First-principles data

MS-B86bl gives Ta4AlGe (I422, #97) a unit cell volume of 200.9 Å³, a number of formula units Z of 2 and a volume per atom of 16.74 Å³.
DFT (r2SCAN) predicts that Sc2GeTe (P3m1, #156) has a unit cell volume of 190.4 Å³ and a number of formula units Z of 2.
DFT (PBEsol) predicts that Cd2SSe (P4/mmm) has a cell volume of 83.96 Å³ and a number of formula units Z of 1.
revPBE predicts that YIn2N3 (P-3m1) has a cell volume V (Z = 1) of 83.79 Å³.
WC gives TaPd2Ga (P4/mmm, #123) a unit cell volume of 60.43 Å³ and a number of atoms in the cell of 4.
r2SCAN+SOC gives YPt2Al3 (P6/mmm, #191) a unit cell volume (6 atoms) of 104.3 Å³.
DFT (r2SCAN) predicts that CaSc2Te2Br4 (C2/m, #12) has a cell volume V (18 atoms) of 592.7 Å³.
rVV10 gives Sn2GeZnO4 (Pm, #6) a cell volume (8 atoms) of 140.1 Å³.